Computed values

With r2SCAN, we obtain for Cs₃AgMgSe₂I₂ in I4̄m2 an energy of formation of -1.41 eV/atom.